First-principles data

With r²SCAN shifted to the HSE06 gap with spin–orbit coupling, we obtain for B4PoO8 (space group C2/c) a b-axis refractive index at 589 nm of 1.97, a n(589 nm) at 28° from the a axis of 2.03 and an index of refraction at 589 nm for light polarized 53° from the c-axis of 2.09.

Calculations on Ba2TbO3Cl (space group P4/nmm) with r²SCAN shifted to the HSE06 gap yield an ordinary index no at 589 nm (E ⊥ c) of 1.89 and an index of refraction along c at a wavelength of 589 nm of 1.93.

Calculations on K2TlBiF6 (space group R3) with r²SCAN shifted to the HSE06 gap with spin–orbit coupling yield an ordinary index no at 589 nm (E ⊥ c) of 1.67 and an index of refraction along c at a wavelength of 589 nm of 1.66.

Calculations on SrTeO4 (space group P2/c) with r²SCAN shifted to the HSE06 gap yield a n(589 nm) at 26° from the a axis of 1.84, a b-axis refractive index at 589 nm of 1.86 and an index of refraction at 589 nm for light polarized 29° from the c-axis of 1.89.

Calculations on Ba2Sr2Y2Cu6O13 (space group Fmm2) with r²SCAN shifted to the HSE06 gap yield a refractive index at 589 nm for light polarized along a of 2.63, a b-axis refractive index at 589 nm of 3.48 and an index of refraction along c at a wavelength of 589 nm of 2.33.

With r²SCAN+rVV10 shifted to the HSE06 gap, we obtain for Ac2SiI2 (space group R-3m) an ordinary index no at 589 nm (E ⊥ c) of 1.97 and an index of refraction along c at a wavelength of 589 nm of 2.93.

Calculations on C6H6AgClO4 (space group Cmcm) with r²SCAN+rVV10 shifted to the HSE06 gap yield a refractive index at 589 nm for light polarized along a of 1.89, a b-axis refractive index at 589 nm of 1.78 and an index of refraction along c at a wavelength of 589 nm of 1.92.

With r²SCAN shifted to the HSE06 gap, we obtain for Mg2NbN3 (space group C2/c) a 589 nm index of refraction with vibration direction approximately normal to (100) of 2.48, a b-axis refractive index at 589 nm of 2.56 and an index of refraction at 589 nm for light polarized 9° from the c-axis of 2.76.

Calculations on AgZn2F6 (space group P42/mnm) with r²SCAN shifted to the HSE06 gap yield an ordinary index no at 589 nm (E ⊥ c) of 1.87 and an index of refraction along c at a wavelength of 589 nm of 1.70.

Calculations on AgIn5S8 (space group P-42m) with r²SCAN+rVV10 shifted to the HSE06 gap yield an ordinary index no at 589 nm (E ⊥ c) of 2.58 and an index of refraction along c at a wavelength of 589 nm of 2.75.

Calculations on GdAg2FeO4 (space group P-3m1) with r²SCAN+U shifted to the HSE06 gap yield an ordinary index no at 589 nm (E ⊥ c) of 2.58 and an index of refraction along c at a wavelength of 589 nm of 2.37.

With r²SCAN shifted to the HSE06 gap with spin–orbit coupling, we obtain for K2U3O8(IO3)4 (space group P-1) a refractive index at 589 nm nearly normal to the ab plane of 1.85, a real part of the refractive index at 589 nm with the electric field 29° off the b axis of 1.99 and a n(589 nm) at 30° from the a axis of 2.01.

With r²SCAN shifted to the HSE06 gap, we obtain for AgCuPdF6 (space group P42nm) an ordinary index no at 589 nm (E ⊥ c) of 1.39 and an index of refraction along c at a wavelength of 589 nm of 1.49.

With r²SCAN shifted to the HSE06 gap, we obtain for ThZrN2Te (space group P21/m) a 589 nm index of refraction with vibration direction approximately normal to (100) of 2.95, a b-axis refractive index at 589 nm of 3.10 and an index of refraction at 589 nm for light polarized 4° from the c-axis of 3.30.

Calculations on NaBa3SbO6 (space group R-3c) with r²SCAN shifted to the HSE06 gap yield an ordinary index no at 589 nm (E ⊥ c) of 1.91 and an index of refraction along c at a wavelength of 589 nm of 1.90.

Calculations on BaAgZrF7 (space group Pnma) with r²SCAN shifted to the HSE06 gap yield a refractive index at 589 nm for light polarized along a of 1.60, a b-axis refractive index at 589 nm of 1.61 and an index of refraction along c at a wavelength of 589 nm of 1.58.

With r²SCAN shifted to the HSE06 gap with spin–orbit coupling, we obtain for Na2LiTlBr4 (space group Cmcm) a refractive index at 589 nm for light polarized along a of 1.92, a b-axis refractive index at 589 nm of 1.92 and an index of refraction along c at a wavelength of 589 nm of 1.89.

Calculations on CsGeSbBr6 (space group P312) with r²SCAN+rVV10 shifted to the HSE06 gap yield an ordinary index no at 589 nm (E ⊥ c) of 2.20 and an index of refraction along c at a wavelength of 589 nm of 2.16.

Calculations on Ca2NpF8 (space group I4/mmm) with r²SCAN shifted to the HSE06 gap yield an ordinary index no at 589 nm (E ⊥ c) of 1.50 and an index of refraction along c at a wavelength of 589 nm of 1.51.

With r²SCAN shifted to the HSE06 gap, we obtain for BaSr2Ge3O9 (space group P-1) a n(589 nm) at 40° from the a axis of 1.75, an index of refraction at 589 nm for light polarized 52° from the c-axis of 1.76 and a real part of the refractive index at 589 nm with the electric field 39° off the b axis of 1.76.

Calculations on YBiNi2O6 (space group R3) with r²SCAN+U shifted to the HSE06 gap yield an ordinary index no at 589 nm (E ⊥ c) of 2.39 and an index of refraction along c at a wavelength of 589 nm of 2.27.

Calculations on Ag3HS2 (space group R-3m) with r²SCAN shifted to the HSE06 gap yield an ordinary index no at 589 nm (E ⊥ c) of 2.55 and an index of refraction along c at a wavelength of 589 nm of 2.91.

With r²SCAN shifted to the HSE06 gap with spin–orbit coupling, we obtain for CsLiPb2Br6 (space group R3) an ordinary index no at 589 nm (E ⊥ c) of 2.28 and an index of refraction along c at a wavelength of 589 nm of 2.33.

Calculations on BaSrDyNbO6 (space group P-1) with r²SCAN shifted to the HSE06 gap yield a real part of the refractive index at 589 nm with the electric field 37° off the b axis of 2.08, an index of refraction at 589 nm for light polarized 11° from the c-axis of 2.08 and a n(589 nm) at 35° from the a axis of 2.09.